Simulation summary

## ordered HfAuIn$_{0.25}$Ga$_{0.75}$ (P$\bar{4}$3m, No. 215), pressurized to 3 GPa
PET-OMAD-S (machine-learned potential) results
remark: without LO-TO splitting
highest-frequency Γ mode without LO–TO splitting: 203 cm⁻¹

## Sc$_2$TeN (P4/mmm, No. 123)
PBEsol results
remark: without LO-TO splitting
highest-frequency Γ mode without LO–TO splitting: 398 cm⁻¹

## AgNb3O8 (C2/c)
PBEsol results
remark: without LO-TO splitting
highest-frequency Γ mode without LO–TO splitting: 868 cm⁻¹

## Mg2Sc2Pd (I4/mmm)
PET-OMAD-S (machine-learned potential) results
remark: without LO-TO splitting
highest-frequency Γ mode without LO–TO splitting: 252 cm⁻¹

## MgCoGe (P4/nmm, No. 129), (001)-plane biaxial strain: +1.5%
LDA results
remark: without LO-TO splitting
highest-frequency Γ mode without LO–TO splitting: 297 cm⁻¹

## SrThCl6 (R-3)
r²SCAN+D4 results
remark: without LO-TO splitting
highest-frequency Γ mode without LO–TO splitting: 304 cm⁻¹

## CsSrH$_3$ (Pm$\bar{3}$m, No. 221), uniaxially strained by +1% along [001]
PET-OMat-S (machine-learned potential) results
remark: without LO-TO splitting
highest-frequency Γ mode without LO–TO splitting: 992 cm⁻¹

## half-Heusler NbIrGe
PET-MAD-S 1.6 (machine-learned potential) results
remark: without LO-TO splitting
highest-frequency Γ mode without LO–TO splitting: 208 cm⁻¹

## ordered Sn$_{0.0625}$Ge$_{0.75}$Si$_{0.1875}$ (P3m1, No. 156), (0001)-plane biaxial strain: +1.5%
PBEsol results
remark: without LO-TO splitting
highest-frequency Γ mode without LO–TO splitting: 381 cm⁻¹

## TaWMo2S8 (P3m1)
r²SCAN+D3(BJ) results
remark: without LO-TO splitting
highest-frequency Γ mode without LO–TO splitting: 465 cm⁻¹

## TaGe (I41md), on the lattice of TaP
PBEsol results
remark: without LO-TO splitting
highest-frequency Γ mode without LO–TO splitting: 320 cm⁻¹

## LuTaN2O (Pmc21)
HSE06 results
remark: without LO-TO splitting
highest-frequency Γ mode without LO–TO splitting: 949 cm⁻¹

## HgInAlTe4 (I-4)
PBEsol results
remark: without LO-TO splitting
highest-frequency Γ mode without LO–TO splitting: 310 cm⁻¹

## Mg$_4$MnSe$_5$ (I$\bar{4}$, No. 82)
r²SCAN+rVV10 results
remark: without LO-TO splitting
highest-frequency Γ mode without LO–TO splitting: 298 cm⁻¹

## Fe$_3$(O$_2$)$_4$(PO$_4$)$_2$ (P$\bar{1}$, No. 2)
r²SCAN+U+rVV10 results
remark: has imaginary modes; without LO-TO splitting
highest-frequency Γ mode without LO–TO splitting: 1605 cm⁻¹

## ordered TlCl$_{0.6}$Br$_{0.4}$ (C2/m, No. 12)
PBEsol results
remark: without LO-TO splitting
highest-frequency Γ mode without LO–TO splitting: 147 cm⁻¹